DFT results

HSE06 hybrid DFT gives CV2 [P-3m1] a unit-cell volume (3 atoms) of 31.44 Å³.
PET-OMat-S (machine-learned potential) gives Ta$_3$N$_5$ (tantalum(V) nitride) [Imm2, No. 44] a unit-cell volume (16 atoms) of 186.6 Å³.
r2SCAN meta-GGA predicts that CsTlTe [P3m1, No. 156] has a unit-cell volume (3 atoms) of 138.6 Å³.
r2SCAN meta-GGA gives CdBe$_2$S$_3$ [Cc, No. 9] a unit-cell volume of 419.6 Å³ and a number of formula units Z of 4.
GGA-PBEsol gives Ge$_5$Si [I$\bar{4}$m2, No. 119] a unit-cell volume (Z = 2) of 267.2 Å³ and a volume per atom of 22.26 Å³.
r2SCAN meta-GGA gives HfRhPd$_2$ [P4/mmm, No. 123] a unit-cell volume of 62.00 Å³ and a number of formula units Z of 1.
r2SCAN meta-GGA predicts that MnTe2 [Pa-3] (remark: doubtful) has a unit-cell volume of 342.5 Å³, a number of formula units Z of 4 and a volume per atom of 28.54 Å³.
DFT-LDA predicts that In2AlSb3 [P3m1] has a unit-cell volume (Z = 1) of 188.7 Å³.
HSEsol gives Zr$_3$SiP [Cmcm, No. 63] a unit-cell volume (20 atoms) of 384.0 Å³.
HSEsol gives w-boron nitride [P6$_3$mc, No. 186] a unit-cell volume (4 atoms) of 23.08 Å³.
r2SCAN+D4 gives C$_6$N$_6$O$_3$ [P2$_1$, No. 4] a unit-cell volume (Z = 2) of 387.8 Å³.
DFT-LDA gives La$_2$Pt$_3$Hg$_3$ [Amm2, No. 38] a unit-cell volume of 345.2 Å³, a number of formula units Z of 2 and a volume per atom of 21.57 Å³.
r2SCAN meta-GGA predicts that LiIr$_2$Sb [Fm$\bar{3}$m, No. 225] has a unit-cell volume of 233.3 Å³ and a number of atoms in the cell of 16.
r2SCAN meta-GGA predicts that TaBe$_2$ [Fd$\bar{3}$m, No. 227] has a unit-cell volume of 275.7 Å³ and a number of formula units Z of 8.
vdW-DF predicts that NbRuFeIn [F$\bar{4}$3m, No. 216] has a unit-cell volume of 257.3 Å³, a number of atoms in the cell of 16 and a volume per atom of 16.08 Å³.
r2SCAN meta-GGA gives Na3AgPd2Te4 [Cm] a unit-cell volume (20 atoms) of 525.2 Å³.